Q: What does r2SCAN+rVV10 with HSE06 band edges give for monoclinic HgNO$_{4}$H (P2$_{1}$/c, #14) (remark: only lower bounds)?
A: The n-type Fermi-level limit below the conduction band edge is 0.87 eV.

Task: estimate the r2SCAN with HSE06 band edges result for ScSe2 (C2/m).
Answer: n-type Fermi-level limit below the conduction band edge 0.17 eV

Q: What does r2SCAN with HSE06 band edges give for LiC2O2 (C2/m)?
A: The n-type Fermi-level limit below the conduction band edge is 1.21 eV.